First-principles data

compound  symmetry  system  theory  result
K₂Tc₃S₆  C2/c  -  r²SCAN  enthalpy of formation -1.0 eV atom⁻¹
ZrTiCSe  R3m  -  DFT-LDA  cell volume per atom 14 Å^3/atom
TaI₂Cl₃  P1̄  W substitutional on Ta  DD-RSH-CAM  (+1/0) level relative to the valence band maximum 0.69 eV; (+1/0) level's depth below the conduction band minimum 2.65 eV; (0/-1) level relative to the valence band maximum 2.14 eV; (0/-1) level's depth below the conduction band minimum 1.20 eV
Sn2PtS3Se3  Cm  +1% biaxial strain in the (001) plane  DD-r²SCANH  theoretical lowest direct bandgap 1.900 eV